First-principles data

| Crystal | Symmetry | System | Method | Remark | Result |
|---|---|---|---|---|---|
| CuMgPtO$_4$ | Imma | - | r²SCAN+U | - | computed bandgap energy 1.9 eV |
| NiIn2GeO6 | P21/c | (111) surface | r²SCAN+U | - | surface ionization potential 6.7 eV |
| RuOs$_2$Al$_2$Ge$_3$ | P-4n2 | - | HSE | - | E$_{form}$ -0.4 eV atom⁻¹ |
| scheelite-type RbReO$_4$ | - | neutral Re-site vacancy, under rhenium-rich conditions | r²SCAN | - | formation energy before geometry optimization 18.32 eV |
| TiGa$_2$ | I4$_1$/amd | - | r²SCAN | - | closest Ga–Ga contact distance 2.63 Å; Ti–Ga nearest-neighbor distance 2.68 Å |
| RbTl2GeS3 | C2/m | - | r²SCAN+rVV10 | - | CBM effective mass 0.75 mₑ |
| TiV$_5$C$_4$ | P4/m | - | DFT-LDA | - | computed bandgap energy 0.0 eV |
| FeCo$_4$ | I4/m | - | GGA-PBEsol | - | electronic mean free path λ at T = 300 K weighted by contribution to the current 44 nm; current spin polarization (majority spin positive) 96 % |
| ordered Ba$_{0.5}$Sr$_{0.5}$Ge$_2$O$_3$ | Amm2 | - | SevenNet-l3i5 (machine-learned potential) | - | compression modulus 41 GPa |
| V$_2$SiO$_6$ | C2/m | - | r²SCAN+U | - | computed E$_g$ (direct) 1.98 eV |
| Co$_2$Ga | I4/mmm | - | r²SCAN | - | L* (CIELAB colour) 78; CIELAB red-green coordinate a* 2; b* value 10; C* value in CIELAB color space 10 |
| Cs2P3 | Fddd | - | r²SCAN+rVV10 | - | m$_e$* along a 0.91 mₑ; electron mass parallel to the c-axis 2.2 mₑ; electron m* (∥ b) 2.4 mₑ |
| Sr$_2$Au$_3$Zn$_2$ | Cmcm | - | r²SCAN | - | shear modulus 19.8 GPa; Young modulus 53.7 GPa; Poisson coefficient 0.36; density ρ 9.19 g/cm3; B 62.7 GPa; universal elastic anisotropy index 1.5 |
| Mg2SiGe2 | Cm | - | GGA-PBEsol | without LO-TO splitting | highest Γ-point phonon frequency 340 1/cm |
| MnCo$_3$Zn | Cmcm | - | r²SCAN + SOC | - | MAE 0.014 meV per magnetic atom; anisotropy field 0.24 T; magnetic hardness parameter κ 0.27; BH_max limit 258 kJ/m³; total spin magnetisation (μ₀M_spin) 1.61 T |
| Rb₄InAsCl₁₂ | P4/mmm, No. 123 | - | r²SCAN+rVV10 | - | CBM effective mass 1.10 mₑ |
| Pu$_2$ON | R-3m | - | r²SCAN | - | net spin moment 0.0 μB/atom |
| C$_5$FeSe$_5$ | C2/c | - | DFT-LDA | - | computed E$_g$^dir 1.674 eV |
| Ni$_2$SbTe$_2$ | P6$_3$/mmc | - | r²SCAN, for the best-conducting or the mean polarisation | above a zero of ε1 at 0.94 eV that is too damped to count | E$_{pl}$ of the lowest plasmon mode (best-conducting or average polarization) 17.91 eV |
| GeIrS$_3$(001) | P2$_1$/m | terminated by S over S and Ge | r²SCAN+rVV10 | - | WF 5.7 eV |
| Bi$_3$NbO$_7$ | C222$_1$ | n-type conduction | r²SCAN + SOC | - | Seebeck coefficient at 600 K and a carrier concentration of 1e+18 cm⁻³ -649 μV/K; Seebeck coefficient at 600 K and a carrier concentration of 1e+19 cm⁻³ -452 μV/K; Seebeck coefficient at 600 K and a carrier concentration of 1e+20 cm⁻³ -268 μV/K; Seebeck coefficient at 600 K and a carrier concentration of 1e+21 cm⁻³ -120 μV/K |
| RuRhAu$_2$ | I-4m2 | - | HSE12s | - | minimum optical phonon frequency ω$_{min}$ at the Γ point (imaginary modes negative) 127.8 1/cm |
| Ti$_4$Pd | I4/mmm | - | GGA-PBEsol | - | computed bandgap energy 0.0 eV |
| YNiGe | Pnma | - | r²SCAN | - | C$_{11}$ 173 GPa; C$_{12}$ 55.2 GPa; C$_{13}$ 71.6 GPa; C$_{22}$ 218 GPa; C$_{23}$ 98.0 GPa; C$_{33}$ 179 GPa |